trigonal C₃SiTaTi (P3m1) | HSE06 | lowest zone-center optical phonon frequency (negative if imaginary) 107.8 cm⁻¹
Sc3HfZr2 (Pmmn) | r2SCAN | average partial charge on scandium by Bader partitioning 0.94 e | average partial charge on hafnium by Bader partitioning -1.47 e | average partial charge on zirconium by Bader partitioning -0.68 e
Mg2Au8Sn (Immm) | r2SCAN | average partial charge on magnesium by Bader partitioning 1.65 e | average partial charge on gold by Bader partitioning -0.52 e | average partial charge on tin by Bader partitioning 0.89 e
CaBi2O4 (C2/c), (110) surface, ending in Bi over CaO3, from the bulk band edges | r2SCAN | surface electron affinity 1.91 eV
orthorhombic BeKS₃Ti (Cmcm) | r2SCAN | calculated total gap width in the non-metallic spin channel 2.04 eV
rhombohedral Cl₆KPb₂Tl (R3) | LDA (remark: doubtful: it relaxed to a cell whose proportions differ from the given one's by over 8%; without LO-TO splitting) | maximum zone-center phonon frequency (no LO-TO splitting) 248 cm⁻¹
triclinic O₂₄P₆V₇ (P1̄) | r2SCAN+U | shear modulus G 63.3 GPa | elastic modulus (E) 163 GPa | ν 0.29 | ρ_calc 3.72 g/cm3 | bulk modulus 123 GPa | universal elastic anisotropy index 0.84
monoclinic S₄SiSnSr (P2₁/m), p-type conduction | r2SCAN with spin–orbit coupling | peak relaxation-time-normalized power factor at 300 K with S at least 100 μV K⁻¹ in absolute value 9.8 ×10¹⁰ W/(m K² s)
rhombohedral Ba₂FN (R3̄m) | r2SCAN | E above hull 0.0 meV atom⁻¹ | cohesive energy per atom 4.40 eV/atom | ρ_calc 5.57 g/cm3
orthorhombic O₆OsRbU (Imma) | r2SCAN | energy separation to the next valence band of the same spin 0.04 eV
CaGaSn (P63/mmc), at 3 GPa | r2SCAN | density of electronic states g(E) within roughly 0.4 eV on either side of the Fermi level 0.140 states/eV per atom
tetragonal IrLaSb (I4₁md) | r2SCAN+rVV10+SOC | density of electronic states g(E) within roughly 0.2 eV on either side of the Fermi level 0.455 states/eV per atom